Q: What does r2SCAN+U give for V3Al2SiO8 (Amm2, no. 38)?
A: The D_calc is 4.39 g/cm3 and the E_hull (compound itself excluded from the hull) is 47 meV atom⁻¹.

Q: What does HSE06+BSE give for MoHgO4 (C2/c, no. 15)?
A: The binding energy E_bind of the lowest momentum-direct exciton is 0.571 eV and the refractive index at 589 nm including excitonic effects is 2.404.

Q: What does r²SCAN give for CdMgSi2As4 (I-4, no. 82) (at 600 K)?
A: The 50% thermal conductivity accumulation frequency at 100 nm grain size is 51 1/cm and the 90% thermal conductivity accumulation frequency at 100 nm grain size is 142 1/cm.

Q: What does r²SCAN give for Zr4CN3(01-18) surface (R-3m, no. 166)?
A: The WF is 2.38 eV.

Task: estimate the HSE06 result for Pb4Ca2Te2Se3S (Pmmm, no. 47).
Answer: calculated bandgap 1.36 eV

Q: What does r²SCAN give for Cu2La3Ge4 (C2/m, no. 12)?
A: The D_calc is 6.85 g/cm3, the E_hull (compound itself excluded from the hull) is -20 meV atom⁻¹, the cohesive energy Ec is 4.72 eV/atom and the total DOS at the Fermi energy is 0.47 per eV per atom.

Task: estimate the r²SCAN result for AlZr2Y (P4/mmm, no. 123) (on the lattice of ScZr2Al).
Answer: lowest zone-center optical phonon frequency (negative if imaginary) 158.5 1/cm

Task: estimate the r²SCAN result for LaRh2Si2 (I4/mmm).
Answer: number of 5d electrons per lanthanum atom in filled states 2.2, occupied La 5d band center relative to the Fermi level -2.96 eV, number of 4f electrons per lanthanum atom in filled states 0.2, occupied La 4f band center relative to the Fermi level -2.33 eV, number of 4d electrons per rhodium atom in filled states 8.3 and occupied Rh 4d band center relative to the Fermi level -3.44 eV

Q: What does r²SCAN give for Cu2C3S3 (P-1, no. 2) (at 12 GPa)?
A: The DOS within ~0.4 eV of EF is 0.273 states/eV per atom.

Task: estimate the r²SCAN result for RhPt2Zn5 (I4/mmm).
Answer: number of 4d electrons per rhodium atom in filled states 8.9, occupied Rh 4d band center relative to the Fermi level -2.31 eV, number of 5d electrons per platinum atom in filled states 9.3, occupied Pt 5d band center relative to the Fermi level -3.48 eV, number of 3d electrons per zinc atom in filled states 10 and occupied Zn 3d band center relative to the Fermi level -7.52 eV

Q: What does r2SCAN+rVV10 give for the 119Sn Mössbauer spectrum of Sn4SbAsSe2 (P2/m, no. 10)?
A: The site-averaged isomer shift δIS (CaSnO3 or SnO2 reference) is 2.99 mm/s.

Task: estimate the HSE06 result for AlB3N3Sb (Cm, no. 8) (remark: doubtful: it includes the strain energy of another functional's geometry).
Answer: ΔEf -0.40 eV/atom